According to r²SCAN, ZnCoMn$_{4}$N$_{2}$ (P$\bar{6}$m2) has a N_3d(E$_{F}$) of Mn in states/(eV·Mn atom) of 0.35, a N_3d(E$_{F}$) of Co in states/(eV·Co atom) of 0.41, a N_3d(E$_{F}$) of Zn in states/(eV·Zn atom) of 0.007 and a N_2p(E$_{F}$) of N in states/(eV·N atom) of 0.12.
At the DFT-LDA level, RbK2InCl4 (P2/m) (+1.5% biaxial strain in the (001) plane) shows a theoretical band-gap energy of 3.26 eV.
According to GGA-PBEsol, ruthenium-site zirconium (Zr$_\text{Ru}$) in Ru$_{2}$B$_{3}$ (P6$_{3}$/mmc) (1 in every 16 substituted) has a substitution energy E$_{sub}$ of 1.17 eV.
According to r²SCAN+rVV10 with HSE06 band edges, tin-site niobium (Nb$_\text{Sn}$) in chalcopyrite SnZnSb$_{2}$ (growth conditions most conducive to defect formation) has a defect formation energy of the +1 charge state for E$_{F}$ at the valence band edge of 2.60 eV, a defect formation energy of the 0 charge state for E$_{F}$ at the valence band edge of 2.38 eV, a defect formation energy of the -1 charge state for E$_{F}$ at the valence band edge of 2.58 eV and a defect formation energy of the -2 charge state for E$_{F}$ at the valence band edge of 3.81 eV.
According to r²SCAN, SrPdAuGa2 (P4/nmm) has a bulk modulus K of 81 GPa.
According to HSE, Tl5Se2Cl (P4/ncc) has a theoretical band-gap energy of 0.71 eV.
At the r²SCAN+rVV10 level, NbCs$_{2}$SCl$_{5}$ (I4mm) shows a hole effective mass m$_{h}$* in the (001) plane of 4.2 m_e and an effective hole mass along the crystallographic c axis of 1.5 m_e.
According to r²SCAN shifted to the HSE06 gap, SrMgF4 (Cmcm) has a refractive index in the long-wavelength limit of 1.43, an optical dielectric constant of 2.04, a refractive index at a wavelength of 589 nm of 1.43, a long-wavelength Δn of 0.014, a refractive-index anisotropy at 589 nm of 0.014 and an Abbe value of 110.
According to r²SCAN, RuCo$_{3}$Sc$_{2}$ (P6$_{3}$/mmc) has a CIE L* of 81, a colour parameter a* of 0.00, a CIELAB yellow-blue coordinate b* of 3 and a C* value in CIELAB color space of 3.
At the r²SCAN level, ZrO$_{2}$ (Pbca) shows an effective hole mass along the crystallographic c axis of 1.8 m_e, a b-axis hole mass m$_{h}$,b of 2.0 m_e and a hole eff. mass (a direction) of 2.4 m_e.
According to r²SCAN, crystalline TiVN2 on amorphous HfSiO4 with 4.5 O/nm² between them (remark: a learned potential made the glass) has a vacuum work function of the separated metal slab of 5.752 eV.
At the r²SCAN+D4 level, 1T-HfSe$_{2}$ shows an energy barrier for interlayer sliding of 1.80 meV Å⁻² and a sliding energy barrier (higher value if there are two interlayer gaps) of 1.80 meV Å⁻².
According to PET-MAD-S 1.6+D3(BJ) (machine-learned potential), RhAlF$_{6}$ (R$\bar{3}$) has a ΔE$_{f}$ of -2.81 eV atom⁻¹.
At the r²SCAN level, In$_{6}$ScLa (P4/mmm) shows an unscreened free-carrier plasma energy ħω_p of 5.45 eV, an energy of the lowest-lying plasmon of 12.02 eV, a plasmonic FOM (−Re ε/Im ε) at 633 nm of 0.65, an opaque-surface solar absorptance α$_{sol}$ of 30 %, a visible light transmittance of a 10 nm film of 19 % and a hyperbolic bandwidth of 0.00 eV.
According to r²SCAN+SOC, Sc2SiS (R-3m) (remark: The undoped crystal's own electrons and holes change the coefficient by 10 μV/K or more up to 10²¹ per cm³ at 300 K, up to 10²¹ at 600 K and up to 10²¹ at 900 K, and the second set's often at heavier doping and lower temperature too. Those values, of which some even have their sign reversed, hang on the overlap, and on giving electrons and holes the same relaxation time. r2SCAN can close a real gap. HSE06 gives these bands no gap) has a Seebeck coefficient S (undoped, DOS scattering, 300 K) of -13 μV K⁻¹, a Seebeck coefficient S (undoped, DOS scattering, 600 K) of -27 μV K⁻¹ and a Seebeck coefficient S (undoped, DOS scattering, 900 K) of -36 μV K⁻¹.
At the HISS level, beryllium-site gallium (Ga$_\text{Be}$) in Be$_{2}$SrK$_{2}$F$_{8}$ (R$\bar{3}$m) (1 in every 8 substituted) (remark: doubtful: differences from other cells or methods may come from unequal k-meshes, smearings or other settings) shows a maximum local spin moment of 0.171 μ_B.
At the r²SCAN level, Mo$_{3}$S$_{4}$ (P$\bar{1}$) (remark: may be too low, without LO-TO splitting) shows a max. phonon frequency of 428 1/cm.
At the r²SCAN+rVV10 level, CsIn2NpBr6 (R3) shows a conduction-band density-of-states effective mass of 17 m_e, a CB effective density of states at 300 K of 1.8e+21 cm⁻³, a ΔE to next CB (same spin) of 0.09 eV, a separation between the spin-up and spin-down conduction band minima of 0.66 eV, a m$_{h}$* (DOS) of 14 m_e and an effective density of states in the valence band at 300 K of 1.4e+21 cm⁻³.
According to PET-OMat-S (machine-learned potential), Bi$_{2}$AuK$_{2}$Cs$_{3}$ (R$\bar{3}$m) has an atomic volume of 45.1 Å3/atom.
According to r²SCAN, Sc3FeO (Pm-3m) (-0.5% biaxial strain in the (111) plane) has an average DOS within approximately ±0.2 eV of the Fermi level of 0.936 states/eV per atom, a spin polarisation in the vicinity of the Fermi level of 40.65 %, a maximum local spin moment of 2.865 μ_B, a total energy per atom referenced to zero strain of 0.524 meV atom⁻¹ and a mean in-plane stress (negative in compression) of -1.096 GPa.
According to r²SCAN with hybrid band edges, a Sr$_{0.7}$Ta$_{0.3}$O$_{1.45}$ gate dielectric on 4H-SiC (remark: a learned potential made the glass; this method failed a lab check: barrier for electrons) has a CBO (insulator relative to the semiconductor) of -0.273 eV.
At the r²SCAN+rVV10 level, ThK$_{3}$Cl$_{7}$ (Cm) shows a theoretical smallest direct gap of 4.75 eV and a theoretical E$_{gap}$ with SO coupling of 4.64 eV.
At the r²SCAN level, Sc3P (Cmcm) shows a density of electronic states at ε$_{F}$ of 0.74 per eV per atom.
At the HSE06+SOC level, electrons in NbRuP (Pnma) shows a Seebeck coefficient α for a doping density of 1e+18/cm³ at 600 K of -6 μV K⁻¹, a Seebeck coefficient α for a doping density of 1e+19/cm³ at 600 K of -6 μV K⁻¹, a Seebeck coefficient α for a doping density of 1e+20/cm³ at 600 K of -6 μV K⁻¹ and a Seebeck coefficient α for a doping density of 1e+21/cm³ at 600 K of -8 μV K⁻¹.